Simulation summary

1. half-Heusler HfCoAs: r²SCAN vibrational free energy (50 K) 35 meV/atom, vibrational free energy (100 K) 33 meV/atom, vibrational free energy (200 K) 17 meV/atom, vibrational free energy (298 K) -9 meV/atom, vibrational free energy (600 K) -131 meV/atom, vibrational free energy (1000 K) -351 meV/atom
2. CaGa2O4 in Pna21: r²SCAN vibrational free energy (50 K) 67 meV/atom, vibrational free energy (100 K) 65 meV/atom, vibrational free energy (200 K) 55 meV/atom, vibrational free energy (298 K) 38 meV/atom, vibrational free energy (600 K) -50 meV/atom, vibrational free energy (1000 K) -222 meV/atom
3. B-Nb₂O₅: r²SCAN vibrational free energy (50 K) 71 meV/atom, vibrational free energy (100 K) 70 meV/atom, vibrational free energy (200 K) 63 meV/atom, vibrational free energy (298 K) 48 meV/atom, vibrational free energy (600 K) -33 meV/atom, vibrational free energy (1000 K) -194 meV/atom
4. Mn₅SnO₁₂ in C2/m: r²SCAN+U+rVV10 vibrational free energy (50 K) 80 meV/atom, vibrational free energy (100 K) 79 meV/atom, vibrational free energy (200 K) 73 meV/atom, vibrational free energy (298 K) 62 meV/atom, vibrational free energy (600 K) -7 meV/atom, vibrational free energy (1000 K) -152 meV/atom